Compound; Symmetry; System; Functional; Remark; Result
Rh2CoCu2Al5; Amm2, no. 38; (010) surface, 4.2 Å film; MACE-MPA-0 (machine-learned potential); -; specific surface energy 1.53 J m-2
Gd2V2O7; C2, no. 5; -; r2SCAN+U; -; magnetic moment per atom 0.18 μB per atom
SrB5O7F3; Cmc21, no. 36; -; r²SCAN; -; "electron effective mass m_n* (density of states) 0.62 m_e; effective DOS N_c (T = 300 K) 1.2e+19 cm⁻³; ΔE to next CB 0.96 eV; effective mass of holes 4.2 m_e; m_dh* 5.5 m_e; 300 K effective density of valence-band states N_V 3.3e+20 cm⁻³"
Cr2ZrO7; Pnnm, no. 58; -; r2SCAN+U; -; "3d orbital population per Cr atom (occupied states) 3.9; Cr 3d-band center vs. E_F (occupied states) -5.10 eV; 4d orbital population per Zr atom (occupied states) 1.7; Zr 4d-band center vs. E_F (occupied states) -4.98 eV; 2p orbital population per O atom (occupied states) 4.8; O 2p-band center vs. E_F (occupied states) -4.20 eV"
HfMn2Pt9; P4/mmm, no. 123; -; r²SCAN; -; "product of resistivity and electron mean free path along the least favourable axis 14.6 ×10⁻¹⁶ Ω m²; current spin polarisation P 7 %"
CaAu3Ga4; P4/mmm, no. 123; -; r²SCAN; -; "absorption cross section per unit volume of a small sphere in water from 400 to 700 nm 17 μm²/μm³; absorption cross section per unit volume of a small sphere in water from 700 to 1350 nm 3.3 μm²/μm³"
La0.875Sc0.125VO4; I41/amd, no. 141; random solid solution; HSE; -; "calculated energy gap including spin-orbit interaction 4.48 eV; calculated bowing constant of the band gap 0.65 eV"
CuMg5O6; C2/m, no. 12; -; r2SCAN+U+rVV10; -; formation enthalpy -2.65 eV/atom
Y(SeO3)F; P21/m; Cr on Y's site; r2SCAN with HSE06 band edges; -; "transition level ε(-2/-1) measured from the VBM 4.43 eV; transition level ε(-2/-1) measured down from the CBM 1.07 eV"
SrBiO2F; P21/m, no. 11; -; r²SCAN; -; "m_e*[100] 0.52 m_e; m_e* along b 0.58 m_e; electron effective mass perpendicular to the ab plane 28 m_e"
Sc7Sn3; Immm, no. 71; -; r²SCAN; -; "3d orbital population per Sc atom (occupied states) 1.9; Sc 3d-band center vs. E_F (occupied states) -1.43 eV; 5s orbital population per Sn atom (occupied states) 1.4; Sn 5s-band center vs. E_F (occupied states) -7.96 eV; 5p orbital population per Sn atom (occupied states) 3.4; Sn 5p-band center vs. E_F (occupied states) -2.67 eV"
CaIrSi; Pnma, no. 62; -; r²SCAN; -; "nearest-neighbour Ir–Si distance 2.43 angstrom; nearest-neighbour Ca–Si distance 2.95 angstrom"
BaAu8Bi3; P3m1; -; r²SCAN; -; "bare Drude plasma energy 2.88 eV; lowest principal unscreened plasma frequency 2.53 eV; lowest plasmon energy ħω_pl 10.70 eV; −ε′/ε″ (633 nm) 0.25; solar absorptance of an opaque sample 37 %; fraction of daylight transmitted by a 10-nm-thick film 19 %"
HfNbRh6; P4/mmm, no. 123; -; r²SCAN; -; "magnitude of the Nb quadrupole coupling constant 2.76 MHz; Nb NQR frequency ν_NQR (highest line) 0.459 MHz"
Cs3LiTi7O16; P1, no. 1; vacancy on the Cs sublattice (VCs), site 1a at 0 0 0, in the growth that favours it most; r2SCAN with HSE06 band edges; further charges may be stable; defect formation energy at mid-gap 0.24 eV
Ba2In2As2P; C2/m; -; r2SCAN+rVV10; -; product of resistivity and electron mean free path along the least favourable axis 96.5 ×10⁻¹⁶ Ω m²